Computed values

Within strained cells' stresses (r²SCAN), HgAl$_2$SiSb$_4$ in I$\bar{4}$2m (temperature: 600, bands: hse06, carriers: electrons, doping: 19) is found to have a longitudinal modulus, as AMSET was given it of 94 GPa.
ordered Cd$_{0.5}$Zn$_{0.5}$Sb$_{1.5}$As$_{0.5}$ in P2$_1$/c was studied in strained cells' stresses (r²SCAN), where its longitudinal modulus, as AMSET was given it equals 72 GPa.
Within strained cells' stresses (r²SCAN), Na$_2$AgSb in Cmcm is found to have a longitudinal modulus, as AMSET was given it of 48 GPa.
Hg4As3P5 in P1 (temperature: 600, bands: hse06, carriers: holes, doping: 19) was studied in strained cells' stresses (r²SCAN+rVV10), where its longitudinal modulus, as AMSET was given it equals 94 GPa.
TlYTe$_2$ in R$\bar{3}$m (temperature: 600, bands: hse06, carriers: holes, doping: 19) was studied in strained cells' stresses (r²SCAN+rVV10), where its longitudinal modulus, as AMSET was given it equals 65 GPa.
CoPSe in Pbca was studied in strained cells' stresses (r²SCAN+rVV10), where its longitudinal modulus, as AMSET was given it equals 299 GPa.